{"formula": "Ca2FeN2", "sg": "Pnma", "xc": "r²SCAN", "mean Fe spin magnetic moment including the spin polarization it induces [Bohr magnetons]": 3.4}
{"formula": "Rb3CrBr6", "sg": "R-3c", "xc": "r²SCAN+U+rVV10", "mean Cr spin magnetic moment including the spin polarization it induces [Bohr magnetons]": 3}
{"formula": "TiCrRuAl", "sg": "F-43m", "xc": "r²SCAN", "mean Cr spin magnetic moment including the spin polarization it induces [Bohr magnetons]": 2.99}
{"formula": "EuZn2As2", "sg": "P-3m1", "xc": "r²SCAN+U", "mean Eu spin magnetic moment including the spin polarization it induces [Bohr magnetons]": 6.99}
{"formula": "Ba2TiIrO6", "sg": "Fm-3m", "xc": "r²SCAN", "mean Ir spin magnetic moment including the spin polarization it induces [Bohr magnetons]": 0.99}
{"formula": "Ba3Fe2MoO9", "sg": "P-3m1", "xc": "r²SCAN", "mean Fe spin magnetic moment including the spin polarization it induces [Bohr magnetons]": 4.72}
{"formula": "LiMoF6", "sg": "C2/m", "xc": "r²SCAN+U", "mean Mo spin magnetic moment including the spin polarization it induces [Bohr magnetons]": 1}
{"formula": "BiNiTeO6", "sg": "P-31c", "xc": "r²SCAN", "mean Ni spin magnetic moment including the spin polarization it induces [Bohr magnetons]": 1}
{"formula": "NiTi2O5", "sg": "C2/c", "xc": "r²SCAN+U", "mean Ni spin magnetic moment including the spin polarization it induces [Bohr magnetons]": 2}
{"formula": "ZnCo3O7", "sg": "R-3", "xc": "r²SCAN+U", "mean Co spin magnetic moment including the spin polarization it induces [Bohr magnetons]": 1}
{"formula": "VIr3In2", "sg": "P4/mmm", "xc": "r²SCAN", "mean V spin magnetic moment including the spin polarization it induces [Bohr magnetons]": 0.95}
{"formula": "cubic strontium manganite", "xc": "r²SCAN", "mean Mn spin magnetic moment including the spin polarization it induces [Bohr magnetons]": 2.91}